DFT results

rev-vdW-DF2 run on hafnium tungstate in P-3m1 finished: volume of the conventional unit cell (11 atoms) = 180.8 Å³
DFT-LDA run on Mg4ZnSe5 in R-3m finished: volume of the conventional unit cell (hexagonal axes) = 591.4 Å³, number of formula units Z = 3
GGA-PBEsol run on magnesium sulfide in P3m1 finished: volume of the conventional unit cell (20 atoms) = 450.6 Å³
HSE run on monoclinic HfO2 in P21/c finished: volume of the conventional unit cell = 138.7 Å³, number of formula units Z = 4, volume per atom = 11.56 Å³
GGA-PBEsol run on Ti2NbSn in P42/mmc finished: volume of the conventional unit cell = 141.2 Å³, number of atoms in the cell = 8
r²SCAN run on BaAlGe in P-6m2 finished: volume of the conventional unit cell (Z = 1) = 85.35 Å³
r²SCAN run on La6Co3Cu in P21/m finished: volume of the conventional unit cell = 544.2 Å³, number of formula units Z = 2
DFT-LDA run on indium monoselenide in Pnnm (remark: doubtful: it relaxed to a cell whose proportions differ from the given one's by over 8%) finished: volume of the conventional unit cell = 195.7 Å³, number of atoms in the cell = 8